DFT results

MACE-MPA-0 (machine-learned potential) predicts that Co4HfNbSi4 (Cmmm) (+1.6% uniaxial strain along [100]) (remark: without LO-TO splitting) has a highest zone-center phonon frequency of 492 cm⁻¹.
DFT-r2SCAN predicts that MgRh5 (P-62m) (-1% biaxial strain in the (0001) plane) (remark: without LO-TO splitting) has a highest zone-center phonon frequency of 328 cm⁻¹.
PBEsol+D3(BJ) gives SrLi2SiTe4 (I-42m, tetragonal) (remark: without LO-TO splitting) a highest zone-center phonon frequency of 365 cm⁻¹.
HSE06+D3(BJ) predicts that AsSeCl (C2/m, monoclinic) (remark: without LO-TO splitting) has a highest zone-center phonon frequency of 289 cm⁻¹.
DFT-HSE06 predicts that Ga2InSb2 (P-3m1, trigonal) (remark: without LO-TO splitting) has a highest zone-center phonon frequency of 162 cm⁻¹.
PET-MAD-S 1.6 (machine-learned potential) predicts that Ga5SbAs4 (I-4m2, tetragonal) (remark: without LO-TO splitting) has a highest zone-center phonon frequency of 271 cm⁻¹.
DFT-r2SCAN gives Pr2Tl (Pmmn, orthorhombic) (remark: without LO-TO splitting) a highest zone-center phonon frequency of 129 cm⁻¹.
DFT-r2SCAN gives WC-type ZrS (+2% biaxial (10-10) strain at constant perpendicular cell length) (remark: without LO-TO splitting) a highest zone-center phonon frequency of 303 cm⁻¹.